compound, symmetry, method, result
ordered Ta2.5Nb0.5Si2, P4/m, r²SCAN, unit cell volume 156.7 Å³; number of atoms in the cell 10
Pb2GeSi7, R3m, r²SCAN, unit cell volume (hexagonal axes) 715.6 Å³; number of formula units Z 3
UScC2, R-3m, PBEsol, "unit cell volume (hexagonal axes, 12 atoms) 166.4 Å³"
Zr3Ti2NbSn2Pb, Amm2, PET-OMat-S (machine-learned potential), unit cell volume (Z = 2) 386.9 Å³
Hf5Ir3, P6122, r²SCAN, unit cell volume (48 atoms) 910.1 Å³; volume per atom 18.96 Å³
Au2TlPb3, P-4m2, r²SCAN, unit cell volume 167.8 Å³; number of formula units Z 1; volume per atom 27.97 Å³
In3GaSbPAs2, Cm, LDA, unit cell volume (16 atoms) 431.0 Å³
HfPt2Se6, C2/m, r2SCAN+rVV10, unit cell volume (18 atoms) 423.1 Å³
CrNi3B5, Cmcm, r²SCAN, unit cell volume 282.6 Å³; number of formula units Z 4; volume per atom 7.850 Å³
Ba3SrZr4O12, Pm, SevenNet-l3i5 (machine-learned potential), unit cell volume 302.9 Å³; number of formula units Z 1; volume per atom 15.14 Å³
BaSr3H4P4, Imm2, MS-PBEl, unit cell volume 580.5 Å³; number of formula units Z 2
MgCu2GeTe4, I-4, PBE, unit cell volume 476.4 Å³; number of atoms in the cell 16